O8 P2 Sc1 Sr1 (C2/m, No. 12) by r2SCAN -> mean Bader charge (Sr) 1.71 e, mean Bader charge (Sc) 2.23 e, mean Bader charge (P) 3.89 e, mean Bader charge (O) -1.47 e
Au1 Ba2 In2 (Amm2, No. 38) by r2SCAN -> mean Bader charge (Ba) 1.19 e, mean Bader charge (Au) -1.10 e, mean Bader charge (In) -0.64 e
Cu2 Ir1 Sc8 (C2/m, No. 12) by r2SCAN -> mean Bader charge (Sc) 1.24 e, mean Bader charge (Ir) -3.97 e, mean Bader charge (Cu) -2.96 e
NiGeAsO6 (P-31c) by r2SCAN+U -> mean Bader charge (Ni) 1.49 e, mean Bader charge (Ge) 2.55 e, mean Bader charge (As) 2.89 e, mean Bader charge (O) -1.15 e